DFT results

Sc8CN3 [R-3m] by r²SCAN → net moment per formula unit 0.00 μB